{"compound": "Pd5AuBi2", "space_group": "Pmma", "method": "r2SCAN meta-GGA", "density of electronic states at ε_F [per eV per atom]": 0.37}
{"compound": "SrAg3O4", "space_group": "Pm-3n", "method": "r2SCAN meta-GGA", "density of electronic states at ε_F [per eV per atom]": 0.36}
{"compound": "Y5Pd4Al", "space_group": "P4/mmm", "method": "r2SCAN meta-GGA", "density of electronic states at ε_F [per eV per atom]": 0.54}
{"compound": "Ca3Rh2Si2", "space_group": "Pbcm", "method": "r2SCAN meta-GGA", "density of electronic states at ε_F [per eV per atom]": 0.35}
{"compound": "Y2Rh5Al2Sn", "space_group": "P4/mbm", "method": "r2SCAN meta-GGA", "density of electronic states at ε_F [per eV per atom]": 0.15}
{"compound": "SrPt2Au4", "space_group": "I4/mmm", "method": "r2SCAN meta-GGA", "density of electronic states at ε_F [per eV per atom]": 0.39}
{"compound": "Ti6CO2N3", "space_group": "C2/m", "method": "r2SCAN meta-GGA", "density of electronic states at ε_F [per eV per atom]": 0.45}
{"compound": "Sc6Ir2Ga", "space_group": "Immm", "method": "r2SCAN meta-GGA", "density of electronic states at ε_F [per eV per atom]": 0.92}